Simulation summary

LaVO4 in I4_1/a, #88, 1.5 GPa by HSE06+BSE (remark: doubtful) => binding energy of the lowest Q = 0 exciton 1.240 eV, optical gap (lowest bright exciton) 3.913 eV, n(589 nm) with excitonic effects 2.254
Li2B2ZrO6 in R-3m, #166 by HSE06+BSE => binding energy of the lowest Q = 0 exciton 0.821 eV, n(589 nm) with excitonic effects 1.863